First-principles data

r2SCAN predicts that rhombohedral Ba3Sb2Te6 in #167 has a net magnetic moment per formula unit of 0.00 μB.

r2SCAN predicts that Li2MnBr4 in Cmmm (remark: other calculations of this phase find no net moment) has a net magnetic moment per formula unit of 5.00 μB.

r2SCAN predicts that β-MnB has a net magnetic moment per formula unit of 2.04 μB.

r2SCAN predicts that tetragonal NiRh18Zn10B8 in #127 (remark: the magnetic order is undecided) has a net magnetic moment per formula unit of 1.81 μB.

HSE06 gives WMoCo8Al2 in P3m1 (remark: another spin order may be lower) a net magnetic moment per formula unit of 15.87 μB.

r2SCAN predicts that tetragonal NbZn2Al in #123 has a net magnetic moment per formula unit of 0.00 μB.

r2SCAN predicts that tetragonal TiTaZn2 in #123 has a net magnetic moment per formula unit of 0.90 μB.

r2SCAN+U predicts that triclinic ZnCo(PO4)(OH) in #2 has a net magnetic moment per formula unit of 0.00 μB.

r2SCAN gives cubic Cs2NaTiCl6 in #225 a net magnetic moment per formula unit of 1.0 μB.

r2SCAN predicts that AlAsO4 in I41md has a net magnetic moment per formula unit of 0.00 μB.

r2SCAN gives GdNi5 in P6/mmm a net magnetic moment per formula unit of 8.82 μB.

r2SCAN+U+rVV10 predicts that monoclinic Mg2FeI6 in #12 has a net magnetic moment per formula unit of 0.00 μB.

r2SCAN predicts that orthorhombic AlOCl in #59 has a net magnetic moment per formula unit of 0.00 μB.

r2SCAN predicts that thiospinel CuZr2S4 has a net magnetic moment per formula unit of 0.00 μB.

r2SCAN+rVV10 predicts that NaTl2TaTe4 in I-42m has a net magnetic moment per formula unit of 0.00 μB.

r2SCAN gives monoclinic Ba2Ru2O7 in #5 a net magnetic moment per formula unit of 0.00 μB.

N12 predicts that trigonal Mn2RuC6As6 in #162 (remark: another spin order may be lower) has a net magnetic moment per formula unit of 10.00 μB.

r2SCAN gives rhombohedral VIn3O6 in #146 (remark: other calculations of this phase find no net moment) a net magnetic moment per formula unit of 2.0 μB.

r2SCAN predicts that hexagonal V2W3Si3C in #193 has a net magnetic moment per formula unit of 0.00 μB.

r2SCAN+rVV10 predicts that tetragonal VSbO4 in #109 has a net magnetic moment per formula unit of 2.00 μB.

r2SCANh predicts that hexagonal SrIn2P2 in #194 has a net magnetic moment per formula unit of 0.00 μB.

r2SCAN predicts that orthorhombic TiMoNi2B2 in #31 has a net magnetic moment per formula unit of 0.00 μB.

BEEF-vdW gives MnP-type VS a net magnetic moment per formula unit of 0.00 μB.

r2SCAN+rVV10 gives tetragonal Cs2CaH4 in #139 a net magnetic moment per formula unit of 0.00 μB.

r2SCAN gives Yb2Cu2In in P4/mbm a net magnetic moment per formula unit of 0.00 μB.

r2SCAN+rVV10 predicts that tetragonal Zn3GeAs2Se2 in #115 has a net magnetic moment per formula unit of 0.00 μB.

r2SCAN+rVV10 predicts that hexagonal PbHf2GeTe2 in #194 has a net magnetic moment per formula unit of 0.00 μB.

r2SCAN gives Cu2ZnSiSe2S2 in Pc a net magnetic moment per formula unit of 0.00 μB.

r2SCAN predicts that rhombohedral Y7Sc24MoO48 in #148 (remark: the magnetic order is undecided) has a net magnetic moment per formula unit of 3.00 μB.

r2SCAN+rVV10 predicts that orthorhombic YAsS in #62 has a net magnetic moment per formula unit of 0.00 μB.

r2SCAN predicts that high-temperature Ru2Ge3 has a net magnetic moment per formula unit of 0.00 μB.

HISS gives tetragonal Pt3Ni2Au in #123 a net magnetic moment per formula unit of 3.43 μB.